Calculated properties

tetragonal Ag1 Ba1 Ca1 in I4mm
functional: r2SCAN
electric field gradient (EFG) V<sub>zz</sub> at barium nuclei: -6.07 ×10²¹ V/m²
EFG asymmetry (Ba): 0.00
abs(C<sub>Q</sub>) for Ba: 34.6 MHz
highest ν<sub>NQR</sub>(Ba): 17.3 MHz
electric field gradient (EFG) V<sub>zz</sub> at calcium nuclei: 1.08 ×10²¹ V/m²
EFG asymmetry (Ca): 0.00

trigonal P2 Ta1 V1 in P-3m1, at the lattice parameters of VWP<sub>2</sub>
functional: PBEsol
electron-phonon resistivity at 300 K: 24.4 uOhm cm

hexagonal La2 O2 S1 in P6<sub>3</sub>/mmc
functional: r2SCAN
root mean square atomic displacement (La, ∥ c, 298 K): 0.069 angstrom
u<sub>rms</sub> of La perpendicular to c at 298 K: 0.071 angstrom
root mean square atomic displacement (O, ∥ c, 298 K): 0.083 angstrom
u<sub>rms</sub> of O perpendicular to c at 298 K: 0.087 angstrom
root mean square atomic displacement (S, ∥ c, 298 K): 0.081 angstrom
u<sub>rms</sub> of S perpendicular to c at 298 K: 0.087 angstrom

monoclinic I6 Tl5 in C2/m
functional: r2SCAN+rVV10
density of states at the Fermi energy including spin-orbit interaction: 0.52 per eV per atom